DFT results

| Compound | Space group | Functional | Result |
|---|---|---|---|
| ThSi | Pnma, no. 62 | PET-MAD (a learned potential that was trained on r2SCAN), at its own relaxed structure and not DFT's | cell volume V 188.5 Å³; number of atoms in the cell 8 |
| GeO2 | C2221 | PET-OMAD-S (machine-learned potential) | cell volume (Z = 8) 391.8 Å³ |
| Pb2SiC3 | P3m1, no. 156 | HSE03 | cell volume V 94.81 Å³; number of atoms in the cell 6 |
| C28H32N2O4S4 | P-1, no. 2 | r2SCAN+rVV10 | cell volume V 648.9 Å³; number of atoms in the cell 70 |